Calculated properties

Calculations on beta1-NiZn (space group P4/mmm, no. 123) with r2SCAN meta-GGA yield a Raman scattering efficiency of the most intense mode of 0 ×10⁻⁹ per cm per sr and a Raman efficiency summed over all modes of 0 ×10⁻⁹ per cm per sr.